At the r2SCAN level, orthorhombic SrTcO3 shows a unit-cell volume (20 atoms) of 247.4 Å³.
At the BEEF-vdW level, TiRhCuPb (space group F-43m) shows a unit-cell volume of 269.0 Å³, a number of atoms in the cell of 16 and a volume per atom of 16.81 Å³.
According to MACE-MPA-0 (machine-learned potential), NaBiHf2O6 (space group #12) has a unit-cell volume of 352.1 Å³ and a number of formula units Z of 2.
According to PBEsol, TaC (space group #139) has a unit-cell volume (Z = 2) of 43.87 Å³ and a volume per atom of 10.97 Å³.
According to r2SCAN, K4ZnBi2 (space group #20) has a unit-cell volume of 1149 Å³ and a number of atoms in the cell of 28.
According to r2SCAN, NbMo4PtAl2 (space group #6) has a unit-cell volume of 124.1 Å³ and a number of atoms in the cell of 8.
According to r2SCAN, Zr4Ni7Ge6 (space group Im-3m) has a unit-cell volume (Z = 2) of 492.0 Å³ and a volume per atom of 14.47 Å³.
At the PET-MAD-S 1.6 (machine-learned potential) level, GaBP2 (space group #160) shows a unit-cell volume (hexagonal axes) of 188.6 Å³ and a number of atoms in the cell of 12.
At the PBEsol level, Ca2Ni4AgSb3 (space group P-4m2) shows a unit-cell volume of 186.4 Å³ and a number of atoms in the cell of 10.
According to r²SCAN+rVV10, MgAl2SiAs4 (space group #82) has a unit-cell volume of 367.2 Å³, a number of formula units Z of 2 and a volume per atom of 22.95 Å³.
At the PET-OMat-S (machine-learned potential) level, MoN (space group #216) shows a unit-cell volume (8 atoms) of 100.2 Å³.
According to HSE06, NaBiNiWO6 (space group R3) has a unit-cell volume (hexagonal axes) of 357.6 Å³ and a number of formula units Z of 3.
According to PBEsol, FrLuSe2 (space group #194) has a unit-cell volume of 245.6 Å³, a number of formula units Z of 2 and a volume per atom of 30.69 Å³.
According to r²SCAN+rVV10, GeSn3O4 (space group #99) has a unit-cell volume of 130.2 Å³ and a number of formula units Z of 1.
According to CHGNet 0.3.0 (machine-learned potential), SrCoNi3O8 (space group #166) has a unit-cell volume (hexagonal axes, Z = 3) of 490.5 Å³ and a volume per atom of 12.58 Å³.
At the r2SCAN level, LiSc3Cu8 (space group #160) shows a unit-cell volume (hexagonal axes) of 516.6 Å³ and a number of formula units Z of 3.
At the PBEsol level, CaGa2H2 (space group #164) shows a unit-cell volume (Z = 1) of 68.71 Å³.
According to PBE+D3(BJ), Al4S3Se3 (space group #10) has a unit-cell volume of 197.8 Å³ and a number of formula units Z of 1.
According to PET-OMat-S (machine-learned potential), SrAl3Ga (space group #65) has a unit-cell volume (Z = 4) of 438.3 Å³.
At the PBE+D3 level, BaSrAu4O8 (space group #82) shows a unit-cell volume (28 atoms) of 426.2 Å³ and a volume per atom of 15.22 Å³.
According to r2SCAN, Na2Pd3H8 (space group #65) has a unit-cell volume of 234.8 Å³, a number of formula units Z of 2 and a volume per atom of 9.030 Å³.
According to HSE06, Mg2Ge3O8 (space group P4332) has a unit-cell volume of 560.6 Å³, a number of formula units Z of 4 and a volume per atom of 10.78 Å³.
At the r²SCAN+rVV10 level, RbHg2AsBr2 (space group #38) shows a unit-cell volume of 405.5 Å³ and a number of formula units Z of 2.
According to r2SCAN, Sc2Co (space group #140) has a unit-cell volume of 224.9 Å³ and a number of atoms in the cell of 12.